DFT results

AgCd2IO6 (R3) / DFT (r2SCAN) / per-atom electron population of the occupied O(2p) states 5.1 / occupied O 2p band center relative to the valence band maximum -3.25 eV
AgInTe2(001) [I-42d] covered by AgI(100) [F-43m], lattice match 2 / r2SCAN+rVV10 (remark: not checked against measurements) / valence band lineup (AgI measured from AgInTe2) -0.24 eV / conduction band lineup (AgI measured from AgInTe2) 0.93 eV
monoclinic CoPd2F9 (C2) / PBEsol+U (remark: has imaginary modes) / optical dielectric constant 11.5 / refraction index 3.40 / double refraction 1.598 / R (below Eg) 0.297 / electronic polarizability αe 28.1 Å³ per formula unit / largest ωLO among the polar modes 593 cm^-1
monoclinic In2GaAlTe4(100) slab (C2), d_slab = 7.0 Å / HISS (remark: doubtful: it includes the strain energy of another functional's geometry) / E_surf 0.27 J m-2
trigonal EuMg2Sb2 (P-3m1) / PBEsol+U / wavenumber of the most intense infrared band 219 cm^-1 / band strength A of the most intense IR absorption 806 km/mol / total IR intensity 1410 km/mol / largest ωLO among the polar modes 253 cm^-1
tetragonal V2FeB2 (P4/mbm) / DFT (r2SCAN) / bare intraband plasma frequency ħω_p 2.92 eV / smallest principal Drude plasma energy ħω_p 2.83 eV / energy of the lowest-lying plasmon 23.41 eV / fraction of incident sunlight absorbed by an opaque specimen 43 % / luminous transmittance T_lum for a 10 nm thin film 20 % / bandwidth of hyperbolic dispersion 0.00 eV
orthorhombic Ni5Zn (Cmmm) / DFT (r2SCAN) / single-crystal elastic constant C11 267 GPa / single-crystal elastic constant C12 164 GPa / single-crystal elastic constant C13 164 GPa / single-crystal elastic constant C22 259 GPa / single-crystal elastic constant C23 166 GPa / single-crystal elastic constant C33 266 GPa
MgAgAs-type HoPdSb / DFT (r2SCAN) (remark: 4f levels left out) / E above hull 0.0 meV per atom / mass per unit volume 9.35 g/cm3 / ΔEf with SOC -1.253 eV per atom